We ran r2SCAN+rVV10 on triclinic As$_8$CuGe$_7$Te$_{20}$ (P1, no. 1) and found that its conventional cell volume (Z = 1) is 975.6 Å³.

We ran DFT-PBEsol on rhombohedral MgTe$_2$Zn (R3m, no. 160) and found that its cell volume (hexagonal axes) is 367.2 Å³ and its number of formula units Z is 3.

When trigonal Fe$_3$SiTi$_2$ (P$\bar{3}$m1, no. 164) is calculated with PET-OMAD-S (machine-learned potential), the conventional cell volume is 69.42 Å³ and the number of formula units Z is 1.

When SrZrN2 (R-3m) is calculated with HSEsol, the conventional cell volume (hexagonal axes) is 169.6 Å³ and the number of formula units Z is 3.